| crystal | symmetry | case | functional | remark | result | experimental value |
|---|---|---|---|---|---|---|
| Mg6PtAu12 | R-3 | - | r²SCAN | - | main component V_zz of the EFG tensor at Mg 1.16 ×10²¹ V/m²; quadrupole asymmetry parameter for magnesium 0.28; size of the Mg NMR quadrupolar coupling C_Q 5.58 MHz; highest Mg NQR frequency 1.65 MHz | - |
| amorphous Al75Si16Y9 oxynitride with 39% N | - | - | r2SCAN+rVV10 | a learned potential made the glass | electronic dielectric constant ε_el 3.46; ε(0) 10.2 | - |
| low-temperature phase BiMn | - | - | r²SCAN | - | theoretical density 9.01 g cm⁻³; energy above the convex hull of competing phases -45 meV/atom; cohesive energy of the solid 2.80 eV/atom; DOS at E_F 0.38 per eV per atom | density 8.8 g/cm³ (hexagonal) |
| In3AlP4 | P-43m | Mg on Al's site, in the growth that favours it most | r2SCAN with HSE06 band edges | - | midgap formation energy 0.31 eV | - |
| Al4InRh5 | P4/mmm | - | r²SCAN | - | plasma frequency anisotropy ω_p,mid/ω_p,max along the principal axes 1; solar absorptance α_s (flat surface) 45 %; visible light transmission (VLT) at 200 nm film thickness 0.00 %; plasmonic quality factor −ε_1/ε_2 at 555 nm 0.00; reflectance R at λ = 555 nm 48 %; difference in %R between polarizations (λ = 555 nm) 5 points | - |
| MgCeK2Se4 | P2/m | - | r2SCAN+rVV10 | - | ΔE_f -1.65 eV/atom | - |
| Sn4Ni5Cu3Zr4 | P-43m | at the lattice parameters of Zr4Ni5Ag3Sn4 | GGA-PBEsol | - | density of states within about 0.4 eV of the Fermi energy 0.382 states/eV per atom | - |
| InRh4Y3 | R-3m | - | r²SCAN | - | Y 4d PDOS at E_F (states/eV/Y atom) 0.31; Rh 4d PDOS at E_F (states/eV/Rh atom) 0.33; In 5s PDOS at E_F (states/eV/In atom) 0.030; In 5p PDOS at E_F (states/eV/In atom) 0.31 | - |
| NaAsTeO6 | P-31c | - | r²SCAN | - | electron DOS effective mass 0.50 m_0; effective density of states for electrons at T = 300 K 9e+18 per cm³; energy separation between the two lowest conduction bands 0.52 eV; valence-band hole effective mass 7.8 m_0; density-of-states mass m_d* for holes 11 m_0; effective density of states for holes at T = 300 K 8.9e+20 per cm³ | - |
| InYO2 | R-3m | - | GGA-PBEsol | - | lowest zone-center optical phonon frequency (negative if imaginary) 51.35 1/cm | - |
| Si2BP | I-42d | - | GW (G0W0 from r2SCAN) | - | theoretical VBM–CBM gap 1.07 eV | - |
| Sc2CrAgC | P4/mmm | - | r²SCAN | - | DOS at the Fermi level 0.38 per eV per atom | - |
| Ra2HOAt | C2/m | - | r2SCAN shifted to the HSE06 gap + SOC | - | RI at 589 nm (vibration direction 23° from a) 2.08; RI at 589 nm (52° from the c axis) 2.11; refractive index along the b axis at 589 nm 2.11 | - |
| LaAlO3/BaxSr1−xGeO3 (x = 0.5) heterojunction on a (001) LaAlO3 substrate | - | - | a dielectric-dependent hybrid + SOC | this method failed a lab check: barrier for electrons | CBM of the second layer relative to the first layer -3.679 eV | - |
| PtMg2Ge | P21/m | - | r²SCAN | - | mean atomic volume 17.9 A^3/atom | - |
| FePd3Zn2 | P4/mmm | - | r²SCAN | - | Fe 3d PDOS at E_F (states/eV/Fe atom) 1.33; Pd 4d PDOS at E_F (states/eV/Pd atom) 0.18; Zn 3d PDOS at E_F (states/eV/Zn atom) 0.007 | - |
| CaPdPtAl2 | P4/nmm | - | r²SCAN | - | C11 128 GPa; C12 80.0 GPa; C13 103 GPa; C33 134 GPa; C44 33.5 GPa; C66 15.3 GPa | - |
| Zn2MnNpO6 | R-3 | - | HSE | - | theoretical VBM–CBM gap 1.51 eV | - |
| Sn2ZnF6 | C2/m | - | r2SCAN+rVV10 | - | main component V_zz of the EFG tensor at Zn 4.80 ×10²¹ V/m²; quadrupole asymmetry parameter for zinc 0.22; size of the Zn NMR quadrupolar coupling C_Q 14.1 MHz; highest Zn NQR frequency 4.20 MHz; main component V_zz of the EFG tensor at Sn -15.3 ×10²¹ V/m²; quadrupole asymmetry parameter for tin 0.36 | - |
| chalcopyrite AlGaAs2 | I-42d | - | HSE06 + SOC | - | electrical conductivity per relaxation time σ/τ of the undoped material at 900 K 4.2e-05 ×10¹⁸ per Ω m s | - |
| Os3MnLa5O16 | P-1 | - | r²SCAN | - | T_ord (mean field) 599 K; T_CW -313 K | - |
| Ba2CaO3 | P-3m1 | - | r²SCAN | - | bulk modulus B_0 84 GPa | - |
| Sr2MgB2O6 | C2/m | - | r²SCAN | - | 2p orbital population per B atom (occupied states) 1.0; barycentre of the filled part of the B 2p band referenced to the valence band edge E_v -4.26 eV; 2p orbital population per O atom (occupied states) 5.2; barycentre of the filled part of the O 2p band referenced to the valence band edge E_v -2.52 eV | - |
| Cu2Pt5Pd2 | C2/m | - | r²SCAN | - | ε_1 at 633 nm -19; imaginary part of the dielectric constant at a wavelength of 633 nm 22 | - |